DFT results

## HfMoN [#6]
PBEsol results
conventional cell volume: 159.2 Å³
number of formula units Z: 4